At the r²SCAN+rVV10 level, TiGe₂(010) grown on BaHCl(001) (remark: this method failed a lab check: work of separation) shows a work of separation of 0.41 J/m^2.
According to r2SCAN, tetragonal Y₂GeWO₈ in I4̄, no. 82 has a static k value of 16.
At the r²SCAN+rVV10 level, Na(100) grown on TiAlN₂(110) [rock salt (100)], lattice match 4 shows a work of separation of 0.395 J/m^2, a shortest nearest-neighbour distance across the interface of 2.53 Å and a V_CPD of 0.177 eV.
According to r2SCAN, orthorhombic NbFeAs in Pnma, no. 62 (remark: without LO-TO splitting) has a highest phonon wavenumber at q = 0 (without LO–TO splitting) of 292 cm-1.
According to r2SCAN, monoclinic Sr₄Pt₂Ga₃ in C2/m, no. 12 has an ω_p of 2.91 eV, an rms band velocity at the Fermi level of 4.87 ×10⁵ m/s, a ρ·λ of 30.6 ×10⁻¹⁶ Ω m², an ω_p,min of 2.26 eV, a largest principal value of ω_p of 3.70 eV and an electrical resistivity times electron mean free path (ρ·λ) for transport along the best axis of 21.2 ×10⁻¹⁶ Ω m².
At the r²SCAN shifted to the HSE06 gap level, Rb2Li14Pb3O14 in Immm shows a long-wavelength refractive index of 1.85, an ε_∞ of 3.43, a real refractive index (589 nm) of 1.90, a static electronic birefringence of 0.035, an optical birefringence at 589 nm of 0.041 and an Abbe no. of 21.
At the HSE06 level, tetragonal CaFeO₂ in P4̄2₁m, no. 113 shows a max. abs. magnetic moment per Fe atom (within atomic spheres) of 3.37 Bohr magnetons.
According to LDA, neutral antisite Rh on the Zn sublattice (RhZn) in tetragonal RhPt₂Zn₄ in I4/mmm, no. 139 (relative to the pure elements, supercell of 28 atoms) (remark: doubtful: it includes the strain energy of another functional's geometry) has a defect formation energy of 1.5 eV.